Computed values

- Al₃NP₂ in No. 156: PBEsol+D3(BJ) (remark: without LO-TO splitting) highest zone-center phonon 673 cm-1
- ordered Rb₀.₂₅K₀.₇₅Cl in No. 229: PBE0 calculated least direct gap 6.91 eV, density 2.51 g/cm³ [observed: Rb0.25K0.75Cl (alloy, rock salt, Fm-3m): density 2.218 g/cm³ (300 K, X-ray density)]
- Ba₂YInSe₂S₃ in No. 36: PBE volume 28.8 Å³/atom
- beryllium in No. 194, uniaxially strained by +1.2% along [0001]: r2SCAN (remark: doubtful) resistivity from phonons at 300 K (in the basal plane) 2.965 μΩ cm, electron-phonon coupling constant λ 0.162 [observed: unstrained Be (P63/mmc): electron–phonon coupling constant 0.23 (by McMillan's formula, from measured Tc with mu* = 0.13); unstrained Be (α, hcp, P63/mmc): resistivity 3.13 μΩ cm (in the basal plane, 298 K)]
- Cs₂Co₂O₅ (cesium cobalt oxide) in No. 199: r²SCAN+U density 4.27 g/cm³, energy above competing phases 110 meV/atom
- antiperovskite Sr3SnO in Pm-3m: r2SCAN formation energy -1.70 eV/atom
- intermetallic Co₂VSn in No. 225: r2SCAN largest atomic moment 1.20 μB, magnetisation 0.66 T, size of the spin polarisation at Fermi level 100 %, lead of parallel spins over the best other order 82 meV per magnetic atom [observed: saturation moment per atom 0.3 μB (L2_1)]
- EuBe₃Al₂O₇ (europium beryllium aluminum oxide) in No. 160: r2SCAN magnetic moment 0.54 μB/atom